Q: What does HSE06 give for Mg4TeSe3 (space group Pm-3m)?
A: The volume of the conventional unit cell is 174.5 Å³ and the number of formula units Z is 1.

Task: estimate the PET-MAD-S 1.6 (machine-learned potential) result for AlW7 (space group P2/m).
Answer: conventional cell volume (8 atoms) 126.1 Å³

Q: What does SCAN+rVV10 give for Cs2TeO4 (space group I-42m)?
A: The unit cell volume (14 atoms) is 457.9 Å³.

Task: estimate the r2SCAN result for AgYSr2Se4 (space group C2/m).
Answer: volume of the unit cell (16 atoms) 437.8 Å³ and volume per atom 27.36 Å³

Q: What does r2SCAN give for Cr2Ge (space group P-3m1)?
A: The unit-cell volume is 88.14 Å³ and the number of formula units Z is 2.

Q: What does r2SCAN give for CoZrSc3 (space group C2/m)?
A: The conventional cell volume (20 atoms) is 438.8 Å³ and the volume per atom is 21.94 Å³.

Q: What does r2SCAN give for Na3PbCe2S6 (space group C2/m)?
A: The volume of the unit cell (24 atoms) is 587.8 Å³.

Task: estimate the r2SCAN+U+rVV10 result for VCrI2Br2 (space group C2/c).
Answer: volume of the conventional unit cell 713.0 Å³ and number of atoms in the cell 24

Q: What does r2SCAN+D3(BJ) give for GdFClI (space group R3m)?
A: The conventional cell volume (hexagonal axes) is 302.9 Å³ and the number of formula units Z is 3.

Task: estimate the r2SCAN+SOC result for Cs2KRbAu2P2 (space group Pm).
Answer: conventional cell volume 262.0 Å³ and number of formula units Z 1

Q: What does PBE+D3(BJ) give for GaBNAs (space group P-6m2)?
A: The unit cell volume is 63.65 Å³, the number of formula units Z is 1 and the volume per atom is 15.91 Å³.

Task: estimate the PBEsol result for Hf3Ta3Si4 (space group Amm2).
Answer: unit cell volume (Z = 2) 330.2 Å³ and volume per atom 16.51 Å³

Q: What does r2SCAN+rVV10 give for MnLiSb (space group F-43m)?
A: The volume of the conventional unit cell is 265.3 Å³ and the number of formula units Z is 4.

Task: estimate the PBEsol result for Zr4C3N (space group Pm-3m).
Answer: unit cell volume 99.93 Å³ and number of formula units Z 1

Q: What does PET-OMAD-S (machine-learned potential) give for GeSi2O6 (space group C222)?
A: The unit cell volume is 264.0 Å³, the number of atoms in the cell is 18 and the volume per atom is 14.66 Å³.

Q: What does GFN1-xTB (tight binding) give for CoPtNi2Si4 (space group Pm) (remark: doubtful: it relaxed to a cell whose proportions differ from the given one's by over 8%)?
A: The unit cell volume is 111.5 Å³, the number of atoms in the cell is 8 and the volume per atom is 13.94 Å³.